First-principles data

We ran r²SCAN+rVV10 on cesium erbium zinc selenide (CsErZnSe3) (Cmcm) (600 K) and found that its 50% quantile of the κ_L-weighted phonon frequency distribution is 39 cm-1 and its 90% quantile of the κ_L-weighted phonon frequency distribution is 103 cm-1.
When Y3O2(SeO3)2Cl (Pnma) (300 K) is calculated with r2SCAN, the 50% quantile of the κ_L-weighted phonon frequency distribution is 53 cm-1 and the 90% quantile of the κ_L-weighted phonon frequency distribution is 196 cm-1.
We ran r²SCAN+U on LiCo(SO4)F (P-1) (at 600 K) and found that its 50% quantile of the κ_L-weighted phonon frequency distribution is 58 cm-1 and its 90% quantile of the κ_L-weighted phonon frequency distribution is 214 cm-1.
We ran r2SCAN on tantalum aluminum carbide (Ta4AlC3) (P63/mmc) (300 K) and found that its 50% quantile of the κ_L-weighted phonon frequency distribution is 122 cm-1 and its 90% quantile of the κ_L-weighted phonon frequency distribution is 166 cm-1.
We ran r2SCAN on aluminum sulfide (Al2S3) (Cc) (600 K) and found that its 50% quantile of the κ_L-weighted phonon frequency distribution is 62 cm-1 and its 90% quantile of the κ_L-weighted phonon frequency distribution is 156 cm-1.
When iron silicide (FeSi) (Pm-3m) (300 K) is calculated with r2SCAN, the 50% quantile of the κ_L-weighted phonon frequency distribution is 230 cm-1 and the 90% quantile of the κ_L-weighted phonon frequency distribution is 313 cm-1.
We ran r²SCAN+U on calcium ferrite (CaFe2O4) (300 K) and found that its 50% quantile of the κ_L-weighted phonon frequency distribution is 97 cm-1 and its 90% quantile of the κ_L-weighted phonon frequency distribution is 240 cm-1.
We ran r²SCAN+rVV10 on Ba2ZnSbP (P21/m) (300 K) and found that its 50% quantile of the κ_L-weighted phonon frequency distribution is 39 cm-1 and its 90% quantile of the κ_L-weighted phonon frequency distribution is 92 cm-1.
When strontium zinc phosphide (Sr2ZnP2) (Cmc21) (300 K) is calculated with r²SCAN+rVV10, the 50% quantile of the κ_L-weighted phonon frequency distribution is 50 cm-1 and the 90% quantile of the κ_L-weighted phonon frequency distribution is 153 cm-1.
We ran r²SCAN+U on CoP2O6 (C2/c) (600 K) and found that its 50% quantile of the κ_L-weighted phonon frequency distribution is 101 cm-1 and its 90% quantile of the κ_L-weighted phonon frequency distribution is 705 cm-1.
We ran r²SCAN+rVV10 on GdSI (Pmmn) (300 K) and found that its 50% quantile of the κ_L-weighted phonon frequency distribution is 54 cm-1 and its 90% quantile of the κ_L-weighted phonon frequency distribution is 226 cm-1.
When half-Heusler NdPdBi (600 K) is calculated with r²SCAN+rVV10, the 50% quantile of the κ_L-weighted phonon frequency distribution is 51 cm-1 and the 90% quantile of the κ_L-weighted phonon frequency distribution is 95 cm-1.
When Sm3GaO6 (Cmc21) (at 300 K) is calculated with r2SCAN, the 50% quantile of the κ_L-weighted phonon frequency distribution is 51 cm-1 and the 90% quantile of the κ_L-weighted phonon frequency distribution is 136 cm-1.
When urusovite (CuAlO(AsO4)) (300 K) is calculated with r2SCAN, the 50% quantile of the κ_L-weighted phonon frequency distribution is 54 cm-1 and the 90% quantile of the κ_L-weighted phonon frequency distribution is 176 cm-1.
When Gd2NCl3 (Pbcn) (300 K) is calculated with r2SCAN, the 50% quantile of the κ_L-weighted phonon frequency distribution is 51 cm-1 and the 90% quantile of the κ_L-weighted phonon frequency distribution is 422 cm-1.
We ran r²SCAN+rVV10 on beta-PbO (Pbcm) (300 K) and found that its 50% quantile of the κ_L-weighted phonon frequency distribution is 34 cm-1 and its 90% quantile of the κ_L-weighted phonon frequency distribution is 255 cm-1.
We ran r2SCAN on Y2O2Te (Fddd) (600 K) and found that its 50% quantile of the κ_L-weighted phonon frequency distribution is 62 cm-1 and its 90% quantile of the κ_L-weighted phonon frequency distribution is 189 cm-1.
When Mg2Sn2As3P (C2) (at 300 K) is calculated with r²SCAN+rVV10, the 50% quantile of the κ_L-weighted phonon frequency distribution is 36 cm-1 and the 90% quantile of the κ_L-weighted phonon frequency distribution is 85 cm-1.
When vanadium oxide (VO2) (C2/m) (600 K) is calculated with r²SCAN+U, the 50% quantile of the κ_L-weighted phonon frequency distribution is 110 cm-1 and the 90% quantile of the κ_L-weighted phonon frequency distribution is 321 cm-1.
We ran r2SCAN on TbInO3 (P63cm) (at 300 K) and found that its 50% quantile of the κ_L-weighted phonon frequency distribution is 51 cm-1 and its 90% quantile of the κ_L-weighted phonon frequency distribution is 118 cm-1.
We ran r²SCAN+rVV10 on PtP2O6F2 (P-3) (300 K) and found that its 50% quantile of the κ_L-weighted phonon frequency distribution is 48 cm-1 and its 90% quantile of the κ_L-weighted phonon frequency distribution is 111 cm-1.
We ran r2SCAN on Li6UO6 (R-3m) (at 300 K) and found that its 50% quantile of the κ_L-weighted phonon frequency distribution is 65 cm-1 and its 90% quantile of the κ_L-weighted phonon frequency distribution is 191 cm-1.
We ran r2SCAN on HfP2S6 (P42/m) (300 K) and found that its 50% quantile of the κ_L-weighted phonon frequency distribution is 24 cm-1 and its 90% quantile of the κ_L-weighted phonon frequency distribution is 83 cm-1.
When schafarzikite-type ZnSb2O4 (300 K) is calculated with r2SCAN, the 50% quantile of the κ_L-weighted phonon frequency distribution is 43 cm-1 and the 90% quantile of the κ_L-weighted phonon frequency distribution is 292 cm-1.
When ordered Cd0.5Zn0.5Se (Pmn21) (300 K) is calculated with r²SCAN+rVV10, the 50% quantile of the κ_L-weighted phonon frequency distribution is 31 cm-1 and the 90% quantile of the κ_L-weighted phonon frequency distribution is 94 cm-1.
We ran r2SCAN on AlSnO(BO3) (Pnma) (300 K) and found that its 50% quantile of the κ_L-weighted phonon frequency distribution is 60 cm-1 and its 90% quantile of the κ_L-weighted phonon frequency distribution is 252 cm-1.